DFT results

1. 6H-SiC (space group P63mc): r2SCAN electron-phonon coupling strength calculated with r2SCAN for 0.1 added electrons per atom 0.31, logarithmic average phonon frequency ω_log at a doping of 0.1 electrons per atom in r2SCAN 53.3 meV, superconducting Tc from an anisotropic r2SCAN calculation with 0.1 extra electrons/atom 0.3 K, r2SCAN superconducting Tc for n-type doping of 0.1 electrons/atom 0.3 K; vs measured: SiC (phase not stated, 6-layer polytype): superconducting temperature 1.45 K (polycrystal, 1.9e+21 carriers per cm³, heavily boron-doped, p-type; mixed 3C and 6H sample with unreacted Si, resistivity and ac susceptibility)